Formula, Space group, Theory, Spectral reflectance R(λ) at 450 nm [%], Spectral reflectance R(λ) at 550 nm [%], Spectral reflectance R(λ) at 633 nm [%], Spectral reflectance R(λ) at 650 nm [%]
Zr₂Pt₉Ge, "P4/mmm, no. 123", DFT-r2SCAN, 60, 57, 59, 59
SrPdAgSi₂, "I4̄m2, no. 119", DFT-r2SCAN, 37, 48, 59, 59
PaFe2B6, Immm, DFT-r2SCAN, 45, 56, 56, 55
GdPaMn4Si4, P4/mmm, DFT-r2SCAN, 45, 50, 48, 48
Sc₄Ru₃Al, "R3̄m, no. 166", DFT-r2SCAN, 41, 43, 51, 52
YMg₂Au₃, "P3̄m1, no. 164", DFT-r2SCAN, 58, 65, 77, 78
CrMnFe₂N, "P4/mmm, no. 123", DFT-r2SCAN, 50, 50, 49, 49
La2Pt6As, C2/m, DFT-r2SCAN, 47, 51, 55, 55
LaPtGe, "I4₁md, no. 109", DFT-r2SCAN, 38, 37, 50, 51
Ba₂Mg₆Au₃, "P6̄2m, no. 189", DFT-r2SCAN, 72, 71, 77, 77
Sc2ZrSnN, P4/mmm, DFT-r2SCAN, 37, 37, 53, 54
Ca₂Y₂Zn₃, "R3̄m, no. 166", DFT-r2SCAN, 44, 42, 47, 49
BaInSn₆, "Amm2, no. 38", DFT-r2SCAN, 69, 71, 72, 73
Pd₆Au₂Sb, "C2/m, no. 12", DFT-r2SCAN, 57, 64, 67, 67
Cr₂RhC, "R3m, no. 160", DFT-r2SCAN, 63, 66, 68, 68
MgPdCuAu, "F4̄3m, no. 216", DFT-r2SCAN, 49, 63, 70, 71
HfRh₄Zn₂Sn, "P4/mmm, no. 123", DFT-r2SCAN, 51, 53, 49, 47
Fe4Co3, R3m, DFT-r2SCAN, 52, 54, 56, 57
CaRu₂SiAs, "I4mm, no. 107", DFT-r2SCAN, 36, 47, 47, 47
NbMoB₂, "Pmc2₁, no. 26", DFT-r2SCAN, 49, 51, 51, 51
Ba₅Sr₂In₅, "R3̄m, no. 166", DFT-r2SCAN, 42, 53, 58, 58
terbium disulfide, "P4/nmm, no. 129", DFT-r2SCAN, 13, 40, 59, 61
LaRh₂GaP, "P4/nmm, no. 129", DFT-r2SCAN, 45, 41, 47, 49
Mn₄AlSiC₂, "P6̄m2, no. 187", DFT-r2SCAN, 50, 54, 55, 55